Simulation summary

crystal & space group & method & mean Bader charge (Mg) [e] & mean Bader charge (Te) [e] \\
\hline
MgTe & #194 & r2SCAN+rVV10 & 1.65 & -1.65 \\